Computed values

According to PET-OMat-S (machine-learned potential), Fe₃RhTa₄ in No. 123 has a unit-cell volume of 119.7 Å³ and a number of formula units Z of 1.
According to r²SCAN, Mo₃Se₁₂W in No. 148 has a conventional cell volume (hexagonal axes) of 1058 Å³, a number of formula units Z of 3 and a volume per atom of 22.04 Å³.
At the r2SCAN+rVV10 level, CaPbAl4Si4O16 in P-3 shows a volume of the conventional unit cell of 343.7 Å³ and a number of formula units Z of 1.
According to r2SCANh, InMoO₆Sc in No. 60 has a unit cell volume of 420.8 Å³ and a number of formula units Z of 4.
According to r2SCAN+SOC, In₃SnZn₂ in No. 123 has a unit-cell volume of 134.9 Å³ and a number of atoms in the cell of 6.
According to r²SCAN, GeMoSi₅W₂ in No. 65 has a unit cell volume of 491.8 Å³ and a number of formula units Z of 4.
At the GFN1-xTB (tight binding) level, AlAs₅Ga₄ in No. 82 shows a volume of the conventional unit cell of 470.6 Å³ and a number of formula units Z of 2.
According to optB88-vdW, A-La₂O₃ has a volume of the conventional unit cell (5 atoms) of 83.09 Å³ and a volume per atom of 16.62 Å³.
At the r²SCAN level, InMn₂Ni₄Sn in No. 166 shows a volume of the unit cell (hexagonal axes, 24 atoms) of 327.6 Å³.
According to r²SCAN, HfMg₃Zr₁₂ in No. 123 has a unit-cell volume (Z = 1) of 363.0 Å³ and a volume per atom of 22.69 Å³.
At the GGA-PBEsol level, CoFe in No. 65 shows a unit cell volume (4 atoms) of 43.51 Å³ and a volume per atom of 10.88 Å³.
At the r²SCAN level, GaRh₂Sc₄Zn in No. 166 shows a unit cell volume (hexagonal axes) of 421.2 Å³ and a number of atoms in the cell of 24.
According to rVV10, CuI₂ in No. 137 has a cell volume of 195.9 Å³, a number of formula units Z of 2 and a volume per atom of 32.66 Å³.
At the r²SCAN level, rhombohedral Ba₂BiO₆Sb shows a unit cell volume (hexagonal axes, 30 atoms) of 471.9 Å³.
At the MACE-MPA-0 (machine-learned potential) level, Al₈As₃PSb₄ in No. 160 shows a cell volume V (hexagonal axes) of 1245 Å³ and a number of formula units Z of 3.
At the GGA-PBEsol level, InScSn in No. 63 shows a unit-cell volume (12 atoms) of 270.1 Å³ and a volume per atom of 22.51 Å³.
At the r²SCAN level, AsBaHMg in No. 129 shows a cell volume V (Z = 2) of 185.2 Å³ and a volume per atom of 23.15 Å³.
At the SevenNet-0 (machine-learned potential) level, Hf3Co2Si3 in Cmcm shows a unit cell volume of 487.4 Å³, a number of atoms in the cell of 32 and a volume per atom of 15.23 Å³.
According to r2SCAN+D3(BJ), HfPtS4 in P-3m1 has a unit cell volume (Z = 2) of 243.9 Å³.
At the r2SCANh level, Li5Cu3S4 in P-42m shows a unit-cell volume (12 atoms) of 174.5 Å³.
According to DFT-LDA, L12 Rh₃Ti has a unit cell volume of 53.73 Å³ and a number of formula units Z of 1.
According to PET-OMat-S (machine-learned potential), N₂SnZn in No. 156 has a volume of the conventional unit cell (4 atoms) of 56.20 Å³.
At the r2SCAN+D3 level, LiCl·6H₂O in No. 82 shows a cell volume V of 290.4 Å³ and a number of formula units Z of 2.
At the rev-vdW-DF2 level, AlNi₃ in No. 225 shows a unit cell volume of 179.0 Å³, a number of atoms in the cell of 16 and a volume per atom of 11.19 Å³.
At the r2SCAN+rVV10 level, BaBr₆K₃Rb₂ in No. 12 shows a volume of the conventional unit cell (24 atoms) of 892.1 Å³.
At the HSE level, Ca₆S₈Sn in No. 225 shows a unit cell volume (Z = 4) of 1459 Å³.
According to SevenNet-0 (machine-learned potential), AlInSe₃ in No. 12 has a volume of the unit cell of 500.5 Å³ and a number of formula units Z of 4.
At the PBE+D3(BJ) level, C₁₂Li in No. 191 shows a unit cell volume of 110.7 Å³, a number of formula units Z of 1 and a volume per atom of 8.517 Å³.
According to r²SCAN, Bi₂O₈RuTi in No. 38 has a volume of the unit cell of 313.1 Å³, a number of atoms in the cell of 24 and a volume per atom of 13.04 Å³.
According to PET-OMAD-S (machine-learned potential), As₂Ba₂Sr in No. 164 has a conventional cell volume of 175.7 Å³ and a number of formula units Z of 1.
At the MACE-MPA-0 (machine-learned potential) level, inverse perovskite AlNTi₃ shows a unit cell volume of 70.32 Å³ and a number of atoms in the cell of 5.
According to GGA-PBEsol, Al₄NbRu₅ in No. 123 has a unit-cell volume of 137.1 Å³ and a number of formula units Z of 1.